First-principles data

Tl2FeF4 (P4122)
functional: PBE+U
magnetic moment: 0.00 μB per formula unit

BaGa4C5 (P-1)
functional: r2SCAN+rVV10
M_tot: 0.00 μB per formula unit

InSbSe (C2/m)
functional: r2SCAN+rVV10
total magnetic moment: 0.00 μB per formula unit

GeSi2H (P-3m1)
functional: r2SCAN+rVV10
M_tot: 0.00 μB per formula unit